Computed values

According to PBEsol, B2AlP2As (I-4m2) has a lowest optical phonon at the zone centre (negative if imaginary) of 143.0 cm⁻¹.